- Li4CuAlSe4 (space group Pmmn): r2SCAN+rVV10 total spin moment 0.00 μB/formula unit